Computed values

Ba₃Bi₂Te₂S₄ in R3̄m, No. 166 was studied in HSE06 with spin–orbit coupling, where its undoped conductivity σ along lattice vector a divided by scattering time τ at 300 K equals 0.0036 ×10¹⁸ per Ω m s, its undoped conductivity σ along lattice vector a divided by scattering time τ at 600 K equals 0.18 ×10¹⁸ per Ω m s and its undoped conductivity σ along lattice vector a divided by scattering time τ at 900 K equals 0.77 ×10¹⁸ per Ω m s. Within PBEsol, AgMgZnGaS₄ in I4̄, No. 82 is found to have an average high-frequency dielectric constant of 6.051 and an orientationally averaged refractive index in the long-wavelength limit of 2.460. FrTiBr₃ in C2/m, No. 12 was studied in r2SCAN+U+rVV10, where its single-crystal elastic constant C11 equals 33.8 GPa, its single-crystal elastic constant C12 equals 11.1 GPa, its single-crystal elastic constant C13 equals 7.5 GPa, its single-crystal elastic constant C22 equals 34.3 GPa, its single-crystal elastic constant C23 equals 7.5 GPa and its single-crystal elastic constant C33 equals 43.8 GPa. Cu₂HgSnS₄ in I4̄2m, No. 121 was studied in r²SCAN, where its mean atomic volume equals 21.3 Å^3/atom. Within r²SCAN, Ca₃Ce₂NpN₆ in C2/m, No. 12 is found to have a shortest Np–N bond length of 2.38 Å, a shortest Ce–N bond length of 2.42 Å and a shortest Ca–N bond length of 2.58 Å. Nb₈NiBeSi₂ in P422, No. 89 was studied in r²SCAN, where its formation energy from the elements equals -0.44 eV atom⁻¹. Ta₃Ru in Fm3̄m, No. 225 was studied in r²SCAN, where its calculated density equals 16.09 g/cc, its mean distance to the closest neighbouring atom equals 2.784 Å, its a-axis lattice constant equals 6.430 Å and its shortest Ru nearest-neighbor distance equals 2.784 Å. Mg₄Mn₉O₁₃ in R3m, No. 160 was studied in HSE06, where its theoretical energy gap equals 3.23 eV. Within r²SCAN, Hf₂Nb₂C₃ in C2/m, No. 12 is found to have a free-carrier plasma energy without interband screening of 3.79 eV, a lowest of the three principal unscreened plasma energies of 3.14 eV, a lowest plasmon energy of 21.86 eV, a solar absorptivity of the opaque material of 49 %, a T_lum (film thickness 10 nm) of 31 % and a spectral width of the hyperbolic regime of 0.00 eV. Hf₅Sn₄ in P6₃/mcm, No. 193 was studied in r²SCAN, where its Δa/a0 in percent at a ΔV/V0 of 1% equals 0.33 and its % change in c per 1% change in cell volume equals 0.33. PrOs₂B₂ in Fddd, No. 70 was studied in r²SCAN, where its pressure dependence ∂νi/∂P of the highest-frequency vibration equals 6.7 cm-1/GPa, its γi of the highest-frequency mode equals 1.72, its γ_min for phonon modes with ω ≥ 50 cm-1 equals -0.8 and its K0 equals 203 GPa. Within r2SCAN+rVV10, Zn5CN2 in P2221 is found to have a mean atomic volume of 13.5 Å^3/atom. Mn at the Al position in Al₂Se₃ in Cc, No. 9 (site 4a: 0 0.07 0) was studied in HSE06, where its ε(-/0) − Ev equals 0.46 eV and its Ec − ε(-/0) equals 2.43 eV. Within r²SCAN, ScRh₃ in I4/mmm, No. 139 is found to have a DOS(EF) of 0.71 per eV per atom. Within r²SCAN, CuGaI4 in I-4 is found to have a calculated density of 4.69 g/cc, an energy above the convex hull of competing phases of -28 meV per atom and a cohesive energy of 2.44 eV atom⁻¹. Within r²SCAN, Au₂BiSb₃ in R3̄, No. 148 is found to have a bulk modulus B0 of 78 GPa. Within r2SCAN+rVV10, tetragonal TiAlN₂ (001) [rock salt (100)]/monoclinic BiS₂ (101̄) is found to have a shortest distance across the interface of 2.25 Å and an interfacial dipole shift of -3.85 eV. Within r2SCAN+rVV10, beta-Al₂Te₃ is found to have a hole density-of-states effective mass of 3.0 m_e, a valence band effective density of states Nv at 300 K of 1.3e+20 cm^-3 and an E(VB) − E(VB−1) of 0.00 eV. Within r²SCAN, La3NiRh6Pt2 in R-3m is found to have a formation energy from the elements of -0.64 eV atom⁻¹. Within PBEsol, the (102) surface plane of In₄GeSb₂Te in I4̄2m, No. 121 is found to have a γ_surf of 0.45 J/m2. Electron carriers in La₂O₂(O₂) in C2/m, No. 12 was studied in HSE06 with spin–orbit coupling, where its S at carrier concentration 1e+18 cm⁻³ and T = 300 K equals -522 μV K⁻¹, its S at carrier concentration 1e+19 cm⁻³ and T = 300 K equals -326 μV K⁻¹, its S at carrier concentration 1e+20 cm⁻³ and T = 300 K equals -148 μV K⁻¹ and its S at carrier concentration 1e+21 cm⁻³ and T = 300 K equals -49 μV K⁻¹. Pa-3 SrN2O6(110) on P-4m2 CdZnTe2(100) [zincblende (110)] was studied in r2SCAN+rVV10, where its work of separation per unit area equals 0.307 J/m2, its shortest distance across the interface equals 2.39 Å and its interfacial dipole shift equals -0.0760 eV. Within HSEsol, the (001) surface plane of PdAu₄Ag₄ in I4/mmm, No. 139 (d_slab = 4.0 Å) is found to have a workfunction of 4.90 eV. Hf₃Rh₂Au₃ in P6̄2m, No. 189 was studied in r²SCAN, where its C_abs/V of a small sphere in water (400–700 nm) equals 15 μm²/μm³ and its C_abs/V of a small sphere in water (700–1350 nm) equals 5.1 μm²/μm³. Within r²SCAN, RhZn3 in Pmmn is found to have an ε″ (interband, 0.5 eV) of 57, an ε″ (interband, 0.75 eV) of 46, an ε″ (interband, 1 eV) of 29, an ε″ (interband, 1.25 eV) of 19, an ε″ (interband, 1.5 eV) of 17 and an ε″ (interband, 2 eV) of 17. Within r²SCAN, FePdSb₆ in C2/m, No. 12 is found to have a 3d orbital population per Fe atom (occupied states) of 7.2, a centroid of the occupied Fe 3d PDOS (EF = 0) of -1.43 eV, a 4d orbital population per Pd atom (occupied states) of 9.2, a centroid of the occupied Pd 4d PDOS (EF = 0) of -4.16 eV, a 5s orbital population per Sb atom (occupied states) of 1.7 and a centroid of the occupied Sb 5s PDOS (EF = 0) of -9.43 eV. Within r²SCAN, the (110) surface plane of NiPd₄Al in Cmmm, No. 65 (top layer Pd, then Al) is found to have a workfunction of 4.57 eV. Li3MnF6 in P1 was studied in r2SCAN+U, where its mean atomic volume equals 9.9 Å^3/atom. Within r²SCAN, Rh₂SiAs in Pmn2₁, No. 31 is found to have an ε″ (interband, 3 eV) of 17 and an ε″ (interband, 5 eV) of 11. WMo₃Se₂S₆ in P6̄m2, No. 187 (for T = 600 K) was studied in r2SCAN+rVV10, where its median vg (heat carriers, lowest-κ direction) equals 1.5 km/s and its median τ of heat-carrying phonons along the direction of lowest κ equals 41 ps. Within r2SCAN+rVV10, Cs2Cu2ZrSe4 in C222 is found to have a formation energy from the elements of -1.17 eV atom⁻¹. Within r2SCAN with HSE06 band edges, Eu at the Ca position in orthorhombic antiperovskite Ca₃AsN (4c lattice site at (0.01, 0.25, 0.04) in reduced coordinates) is found to have a zero-phonon transition energy for electron capture by the q = +1 defect of 0.88 eV, a reorganization energy for electron capture by the q = +1 defect of 0.43 eV, a mean phonon energy ħω for electron capture at q = +1 of 45 meV, a Huang–Rhys factor S (lower bound, electron capture, q = +1) of 9.6, a classical barrier for nonradiative electron capture in the +1 charge state of 0.12 eV and a free-to-bound emission peak (radiative electron capture, initial q = +1) of 0.45 eV.